Ag₂CuNTe₄ (space group I4̄) by PET-MAD-S 1.6 (machine-learned potential) (remark: doubtful: it relaxed to a cell whose proportions differ from the given one's by over 8%) => Voigt–Reuss–Hill shear modulus 15.41 GPa, VRH Young's modulus 42.23 GPa, elastic tensor component C11 76.00 GPa, elastic tensor component C12 53.67 GPa, elastic tensor component C13 46.15 GPa, elastic tensor component C33 56.41 GPa
Y₂Ag₂Te (space group P6̄m2) by MACE-MPA-0 (machine-learned potential) => Voigt–Reuss–Hill shear modulus 22.76 GPa, VRH Young's modulus 60.47 GPa, elastic tensor component C11 96.45 GPa, elastic tensor component C12 53.45 GPa, elastic tensor component C13 37.94 GPa, elastic tensor component C33 82.60 GPa
Hf₂TiN (space group P6₃/mmc) by SevenNet-0 (machine-learned potential) => Voigt–Reuss–Hill shear modulus 40.25 GPa, VRH Young's modulus 110.0 GPa, elastic tensor component C11 236.6 GPa, elastic tensor component C12 122.4 GPa, elastic tensor component C13 96.98 GPa, elastic tensor component C33 160.0 GPa
Ga₃B₃As₄P₂ (space group P3m1) by PET-MAD-S 1.6 (machine-learned potential) => Voigt–Reuss–Hill shear modulus 70.71 GPa, VRH Young's modulus 170.6 GPa, elastic tensor component C11 186.0 GPa, elastic tensor component C12 48.55 GPa, elastic tensor component C13 36.23 GPa, elastic tensor component C33 264.2 GPa
In₃Al₂NSb₄ (space group R3m) by PET-OMat-S (machine-learned potential) => Voigt–Reuss–Hill shear modulus 12.23 GPa, VRH Young's modulus 33.54 GPa, elastic tensor component C11 55.40 GPa, elastic tensor component C12 41.11 GPa, elastic tensor component C13 28.13 GPa, elastic tensor component C33 90.15 GPa
V₄AlSnC₂ (space group P6̄m2) by PET-MAD-S 1.6 (machine-learned potential) => Voigt–Reuss–Hill shear modulus 107.6 GPa, VRH Young's modulus 260.7 GPa, elastic tensor component C11 281.6 GPa, elastic tensor component C12 72.07 GPa, elastic tensor component C13 90.59 GPa, elastic tensor component C33 289.8 GPa
Bi2ScAlO6 (space group R3) by MACE-MPA-0 (machine-learned potential) => Voigt–Reuss–Hill shear modulus 50.65 GPa, VRH Young's modulus 128.7 GPa, highest Γ-point phonon frequency of the simulation cell 649.1 1/cm, energy of mixing ΔE_mix (reference states: BiAlO₃ and BiScO₃, both in space group R3c) 11.15 meV/atom, Poisson's ratio (Voigt–Reuss–Hill average) 0.271, polycrystalline P-wave velocity 4.629 km/s
Sr₂ZnPAs (space group Cmc2₁) by DFT (PBEsol) => Voigt–Reuss–Hill shear modulus 30.35 GPa, VRH Young's modulus 75.69 GPa, Poisson's ratio (Voigt–Reuss–Hill average) 0.247, polycrystalline P-wave velocity 4.469 km/s, transverse elastic wave velocity in the polycrystal 2.591 km/s
ZrRhGa (space group P6̄2m) by SevenNet-l3i5 (machine-learned potential) => Voigt–Reuss–Hill shear modulus 21.93 GPa, VRH Young's modulus 62.61 GPa, elastic tensor component C11 197.7 GPa, elastic tensor component C12 157.3 GPa, elastic tensor component C13 130.5 GPa, elastic tensor component C33 137.1 GPa
Y2VAsO8 (space group I-4m2) by PET-OMAD-S (machine-learned potential) => Voigt–Reuss–Hill shear modulus 53.41 GPa, VRH Young's modulus 141.3 GPa, elastic tensor component C11 236.1 GPa, elastic tensor component C12 46.00 GPa, elastic tensor component C13 87.21 GPa, elastic tensor component C33 308.2 GPa
KVBr₆ (space group F4̄3m) by PET-OMat-S (machine-learned potential) => Voigt–Reuss–Hill shear modulus 2.03 GPa, VRH Young's modulus 5.54 GPa, elastic tensor component C11 8.43 GPa, elastic tensor component C12 5.86 GPa, elastic tensor component C44 2.77 GPa, Poisson's ratio (Voigt–Reuss–Hill average) 0.363
LiYRhSb (space group F-43m) by PET-MAD-S 1.6 (machine-learned potential) => Voigt–Reuss–Hill shear modulus 37.33 GPa, VRH Young's modulus 99.10 GPa, elastic tensor component C11 127.3 GPa, elastic tensor component C12 79.82 GPa, elastic tensor component C44 50.56 GPa, Poisson's ratio (Voigt–Reuss–Hill average) 0.327
Be2CdZnSe2S2 (space group C2) by PET-MAD-S 1.6 (machine-learned potential) => Voigt–Reuss–Hill shear modulus 36.94 GPa, VRH Young's modulus 94.62 GPa, Poisson's ratio (Voigt–Reuss–Hill average) 0.281, polycrystalline P-wave velocity 5.222 km/s, transverse elastic wave velocity in the polycrystal 2.883 km/s, Debye temperature ΘD from the average sound velocity 355.2 K
Gd₃Pb₇ (space group Cmmm), at the lattice parameters of Gd₃Sn₇ by MACE-MPA-0 (machine-learned potential) => Voigt–Reuss–Hill shear modulus 32.24 GPa, VRH Young's modulus 84.47 GPa, Poisson's ratio (Voigt–Reuss–Hill average) 0.310, polycrystalline P-wave velocity 3.126 km/s, transverse elastic wave velocity in the polycrystal 1.640 km/s, Debye temperature ΘD from the average sound velocity 182.9 K
Ti₂Pd₂LiAg (space group Amm2) by MACE-MPA-0 (machine-learned potential) => Voigt–Reuss–Hill shear modulus 36.75 GPa, VRH Young's modulus 99.39 GPa, Poisson's ratio (Voigt–Reuss–Hill average) 0.352, polycrystalline P-wave velocity 4.686 km/s, transverse elastic wave velocity in the polycrystal 2.237 km/s, Debye temperature ΘD from the average sound velocity 297.5 K